Simulation summary

At the SevenNet-0+D3(BJ) (machine-learned potential) level, ordered Sn0.75Ge0.25S0.25Se1.75 (Pm, monoclinic) shows a conventional cell volume (12 atoms) of 293.4 Å³.